Simulation summary

Task: estimate the r²SCAN result for BaSrSiO4 (space group P21/m).
Answer: mean Bader basin volume (Ba) 24.8 Å³, mean Bader basin volume (Sr) 16.5 Å³, mean Bader basin volume (Si) 2.8 Å³ and mean Bader basin volume (O) 16.9 Å³

Q: What does r2SCAN+rVV10 give for La₄PSnTe₂ (space group No. 10)?
A: The mean Bader basin volume (La) is 24.3 Å³, the mean Bader basin volume (Sn) is 42.7 Å³, the mean Bader basin volume (P) is 35.4 Å³ and the mean Bader basin volume (Te) is 43.4 Å³.

Q: What does r²SCAN give for Ba₂O₂Se₂Sn (space group No. 139)?
A: The mean Bader basin volume (Ba) is 24.1 Å³, the mean Bader basin volume (Sn) is 13.0 Å³, the mean Bader basin volume (O) is 14.3 Å³ and the mean Bader basin volume (Se) is 34.2 Å³.

Q: What does r2SCAN+rVV10 give for CuSc₅Te₈ (space group No. 216)?
A: The mean Bader basin volume (Cu) is 17.6 Å³, the mean Bader basin volume (Sc) is 12.2 Å³ and the mean Bader basin volume (Te) is 43.1 Å³.

Task: estimate the r2SCAN+rVV10 result for Br₅Rb₂Tl₂ (space group No. 46).
Answer: mean Bader basin volume (Rb) 30.9 Å³, mean Bader basin volume (Tl) 29.8 Å³ and mean Bader basin volume (Br) 42.7 Å³

Task: estimate the r²SCAN result for BaCu2Ga2Al (space group Cmcm).
Answer: mean Bader basin volume (Ba) 25.7 Å³, mean Bader basin volume (Cu) 16.5 Å³, mean Bader basin volume (Ga) 20.2 Å³ and mean Bader basin volume (Al) 13.1 Å³

Q: What does r2SCAN+rVV10 give for Pd₃Se₄V (space group No. 215)?
A: The mean Bader basin volume (Pd) is 21.6 Å³, the mean Bader basin volume (V) is 10.2 Å³ and the mean Bader basin volume (Se) is 29.5 Å³.

Q: What does r2SCAN+rVV10 give for Cl₆NaTl₃ (space group No. 14)?
A: The mean Bader basin volume (Na) is 8.8 Å³, the mean Bader basin volume (Tl) is 26.5 Å³ and the mean Bader basin volume (Cl) is 31.0 Å³.

Task: estimate the r²SCAN result for Ba2Pt4Ga3Bi (space group P-4m2).
Answer: mean Bader basin volume (Ba) 24.3 Å³, mean Bader basin volume (Pt) 25.9 Å³, mean Bader basin volume (Ga) 15.6 Å³ and mean Bader basin volume (Bi) 23.8 Å³

Task: estimate the r²SCAN result for Au₂BaSr₄ (space group No. 11).
Answer: mean Bader basin volume (Ba) 44.1 Å³, mean Bader basin volume (Sr) 32.9 Å³ and mean Bader basin volume (Au) 56.6 Å³

Task: estimate the r2SCAN+rVV10 result for AlAs₃Sr₃ (space group No. 62).
Answer: mean Bader basin volume (Sr) 20.3 Å³, mean Bader basin volume (Al) 9.0 Å³ and mean Bader basin volume (As) 41.9 Å³

Task: estimate the r²SCAN result for V6WGe (space group Amm2).
Answer: mean Bader basin volume (V) 11.8 Å³, mean Bader basin volume (W) 19.9 Å³ and mean Bader basin volume (Ge) 18.1 Å³

Q: What does r²SCAN give for BCo₂SiZr (space group No. 107)?
A: The mean Bader basin volume (Zr) is 12.5 Å³, the mean Bader basin volume (Co) is 11.7 Å³, the mean Bader basin volume (Si) is 12.7 Å³ and the mean Bader basin volume (B) is 9.8 Å³.

Task: estimate the r²SCAN result for TlInCr₂O₈·2H₂O (space group No. 12).
Answer: mean Bader basin volume (Tl) 26.7 Å³, mean Bader basin volume (In) 11.4 Å³, mean Bader basin volume (Cr) 7.2 Å³, mean Bader basin volume (O) 16.2 Å³ and mean Bader basin volume (H) 1.7 Å³

Task: estimate the r2SCAN+rVV10 result for La4PS3 (space group I4/mmm).
Answer: mean Bader basin volume (La) 22.5 Å³, mean Bader basin volume (P) 31.4 Å³ and mean Bader basin volume (S) 28.4 Å³

Task: estimate the r2SCAN+U result for alluaudite-type AgAs₃H₂Mn₃O₁₂.
Answer: mean Bader basin volume (Ag) 19.2 Å³, mean Bader basin volume (Mn) 10.2 Å³, mean Bader basin volume (H) 1.3 Å³, mean Bader basin volume (As) 7.6 Å³ and mean Bader basin volume (O) 14.5 Å³

Q: What does r2SCAN+rVV10 give for (H₃O)CF₃SO₃ (space group No. 14)?
A: The mean Bader basin volume (C) is 3.2 Å³, the mean Bader basin volume (H) is 1.3 Å³, the mean Bader basin volume (S) is 4.8 Å³, the mean Bader basin volume (O) is 16.9 Å³ and the mean Bader basin volume (F) is 15.0 Å³.

Q: What does r²SCAN give for Cr₆Mn₂V (space group No. 12)?
A: The mean Bader basin volume (V) is 11.7 Å³, the mean Bader basin volume (Cr) is 13.2 Å³ and the mean Bader basin volume (Mn) is 13.8 Å³.

Q: What does r2SCAN+rVV10 give for CdCl₅CsK₂ (space group No. 71)?
A: The mean Bader basin volume (Cs) is 39.2 Å³, the mean Bader basin volume (K) is 21.4 Å³, the mean Bader basin volume (Cd) is 15.2 Å³ and the mean Bader basin volume (Cl) is 33.8 Å³.

Q: What does r²SCAN give for AgAlAu₄ (space group No. 65)?
A: The mean Bader basin volume (Ag) is 15.9 Å³, the mean Bader basin volume (Au) is 21.7 Å³ and the mean Bader basin volume (Al) is 5.5 Å³.

Task: estimate the r²SCAN result for CKN (space group No. 59).
Answer: mean Bader basin volume (K) 21.8 Å³, mean Bader basin volume (C) 19.9 Å³ and mean Bader basin volume (N) 24.6 Å³

Task: estimate the r2SCAN+rVV10 result for Cu₂SnTe₃ (space group No. 9).
Answer: mean Bader basin volume (Cu) 16.9 Å³, mean Bader basin volume (Sn) 26.6 Å³ and mean Bader basin volume (Te) 36.3 Å³

Q: What does r2SCAN+rVV10 give for Tl5Cd2Cl12 (space group C2/m)?
A: The mean Bader basin volume (Tl) is 27.0 Å³, the mean Bader basin volume (Cd) is 15.7 Å³ and the mean Bader basin volume (Cl) is 29.9 Å³.

Task: estimate the r2SCAN+U result for NiO₃Si (space group No. 15).
Answer: mean Bader basin volume (Ni) 9.4 Å³, mean Bader basin volume (Si) 2.8 Å³ and mean Bader basin volume (O) 13.8 Å³

Task: estimate the r²SCAN result for Au₃La₂Sn₆ (space group No. 107).
Answer: mean Bader basin volume (La) 23.6 Å³, mean Bader basin volume (Au) 25.1 Å³ and mean Bader basin volume (Sn) 27.2 Å³

Q: What does r2SCAN+U give for BaVF5 (space group P212121)?
A: The mean Bader basin volume (Ba) is 23.3 Å³, the mean Bader basin volume (V) is 7.7 Å³ and the mean Bader basin volume (F) is 13.9 Å³.

Q: What does r²SCAN give for BaIn₂Mg₂ (space group No. 129)?
A: The mean Bader basin volume (Ba) is 31.0 Å³, the mean Bader basin volume (Mg) is 10.8 Å³ and the mean Bader basin volume (In) is 48.4 Å³.

Task: estimate the r²SCAN result for AuMoPt₂ (space group No. 123).
Answer: mean Bader basin volume (Mo) 12.4 Å³, mean Bader basin volume (Pt) 16.9 Å³ and mean Bader basin volume (Au) 16.9 Å³

Q: What does r²SCAN give for YSc2AuC (space group P4/mmm)?
A: The mean Bader basin volume (Y) is 15.4 Å³, the mean Bader basin volume (Sc) is 11.9 Å³, the mean Bader basin volume (Au) is 40.4 Å³ and the mean Bader basin volume (C) is 17.8 Å³.

Q: What does r²SCAN give for CoSi₃Y₃ (space group No. 12)?
A: The mean Bader basin volume (Y) is 16.3 Å³, the mean Bader basin volume (Co) is 16.2 Å³ and the mean Bader basin volume (Si) is 24.4 Å³.

Task: estimate the r2SCAN+rVV10 result for TlHfPS5 (space group P-1).
Answer: mean Bader basin volume (Tl) 32.2 Å³, mean Bader basin volume (Hf) 12.4 Å³, mean Bader basin volume (P) 9.9 Å³ and mean Bader basin volume (S) 29.0 Å³

Q: What does r²SCAN give for AgGe₂Sc (space group No. 123)?
A: The mean Bader basin volume (Sc) is 11.2 Å³, the mean Bader basin volume (Ag) is 18.9 Å³ and the mean Bader basin volume (Ge) is 20.7 Å³.